compound & space group & case & method & remark & result \\
\hline
Fe3As2 & P-3m1 & on the lattice of Ru3As2 & DFT-PBEsol & doubtful & mean density of states in a window of roughly ±0.2 eV centred on E_F 1.035 states/eV per atom; spin polarisation near the Fermi level -18.63 %; largest local magnetic moment (spin contribution) 2.376 μB \\
triclinic Y6CoI10 & P-1, #2 & - & DFT-HSE06 & - & computed band gap E_g 0.68 eV \\
Ge41Se29Si25S5 glass & - & - & r²SCAN with HSE06's shift & a learned potential made the glass & refractive index n at λ = 1550 nm 3.536 \\
triclinic PdSe2S2 & P-1, #2 & - & DFT-HSE06 & - & computed band gap E_g 0.00 eV \\